First-principles data

[RPA, on RPBE's structures] post-perovskite CaRhO3(001) slab, sites: 1: hydrogen adsorption energy in the random phase approximation = -1.62 eV, adsorption energy of CH3 in the random phase approximation = -0.75 eV, E_ads(H) − E_ads(CH3) (RPA) = -0.87 eV